Task: estimate the r2SCAN with HSE06 band edges result for Ni$_{Al}$ in hexagonal La$_{3}$BeAlS$_{7}$ in P6$_{3}$ (growth conditions giving the lowest defect formation energy).
Answer: formation energy with Fermi level in mid gap -0.64 eV

Q: What does r2SCAN with HSE06 band edges give for V$_{Si}$ in tetragonal ordered CdSn$_{0.5}$Si$_{0.5}$P$_{2}$ in I$\bar{4}$ (growth conditions giving the lowest defect formation energy)?
A: The formation energy with Fermi level in mid gap is 1.53 eV.

Task: estimate the r2SCAN with HSE06 band edges result for Al on Zn's site in LiNbO3-type ZnSnO3 in R3c (in the growth that favours it most) (remark: further charges may be stable).
Answer: formation energy with Fermi level in mid gap -1.10 eV

Q: What does r2SCAN with HSE06 band edges give for V$_{Ti}$ in half-Heusler TiCoSb in F$\bar{4}$3m (growth conditions giving the lowest defect formation energy)?
A: The formation energy with Fermi level in mid gap is 1.71 eV.

Q: What does r2SCAN with HSE06 band edges give for O$_{F}$ in rhombohedral ordered Ga$_{0.5}$Al$_{0.5}$F$_{3}$ in R$\bar{3}$ (growth conditions giving the lowest defect formation energy)?
A: The formation energy with Fermi level in mid gap is 1.98 eV.

Task: estimate the r2SCAN with HSE06 band edges result for O$_{As}$ in chalcopyrite MgGeAs$_{2}$ (growth conditions giving the lowest defect formation energy).
Answer: formation energy with Fermi level in mid gap 2.70 eV

Task: estimate the r2SCAN with HSE06 band edges result for H$_{i}$ in cubic Ca$_{6}$SnO$_{8}$ in Fm$\bar{3}$m (growth conditions giving the lowest defect formation energy).
Answer: formation energy with Fermi level in mid gap 0.37 eV

Task: estimate the r2SCAN with HSE06 band edges result for N$_{O}$ in paratellurite (TeO$_{2}$) (growth conditions giving the lowest defect formation energy).
Answer: formation energy with Fermi level in mid gap 3.01 eV

Q: What does r2SCAN+rVV10 with HSE06 band edges give for Au$_{i}$ in orthorhombic Au$_{2}$O(SeO$_{3}$)$_{2}$ in Pba2 (assuming phase equilibrium with the bulk decomposition products)?
A: The formation energy with Fermi level in mid gap is 1.57 eV.

Task: estimate the r2SCAN with HSE06 band edges result for Co$_{Al}$ in 4H-AlN in P6$_{3}$mc (2b site at fractional coordinates 1/3, 2/3, 0.25, optimal growth conditions for forming this defect).
Answer: formation energy with Fermi level in mid gap 2.48 eV

Q: What does r2SCAN with HSE06 band edges give for N$_{Bi}$ in tetragonal Hf$_{3}$Ni$_{4}$Bi$_{4}$ in I$\bar{4}$2m (Wyckoff position 4c at (0, 0.5, 0), growth conditions giving the defect its lowest formation energy) (remark: further charges may be stable)?
A: The formation energy with Fermi level in mid gap is 5.52 eV.

Q: What does r2SCAN+rVV10 with HSE06 band edges give for Zr$_{Tb}$ in orthorhombic Sr$_{2}$TbAlSe$_{5}$ in Cmc2$_{1}$ (growth conditions giving the lowest defect formation energy) (remark: further charges may be stable)?
A: The formation energy with Fermi level in mid gap is -0.35 eV.

Task: estimate the r2SCAN with HSE06 band edges result for V$_{S}$ in orthorhombic YAgSnS$_{3}$ in Pnma (Wyckoff position 4c at (0.39, 0.25, 0.05), growth conditions giving the defect its lowest formation energy) (remark: further charges may be stable).
Answer: formation energy with Fermi level in mid gap 2.26 eV

Task: estimate the r2SCAN+rVV10 with HSE06 band edges result for Fe$_{Sn}$ in tetragonal ordered Mg$_{0.5}$Zn$_{0.5}$SnAs$_{2}$ in I$\bar{4}$ (2b site (0, 0, 0.5), under growth conditions most favorable to the defect).
Answer: formation energy with Fermi level in mid gap 1.51 eV

Q: What does r2SCAN+rVV10 with HSE06 band edges give for N$_{Te}$ in rhombohedral ordered Mg$_{0.5}$Cd$_{0.5}$Te in R3m (under growth conditions most conducive to the defect, on the 3a site at (0, 0, 0.37))?
A: The formation energy with Fermi level in mid gap is 1.89 eV.

Task: estimate the r2SCAN with HSE06 band edges result for Li$_{i}$ in hexagonal Dy$_{2}$O$_{3}$ (growth conditions giving the lowest defect formation energy) (remark: further charges may be stable).
Answer: formation energy with Fermi level in mid gap 0.22 eV

Task: estimate the r2SCAN with HSE06 band edges result for V$_{F}$ in monoclinic LiAuF$_{4}$ in C2/c (8f site at (0.13, 0.34, 0.18), most favorable growth conditions for the defect).
Answer: formation energy with Fermi level in mid gap 1.35 eV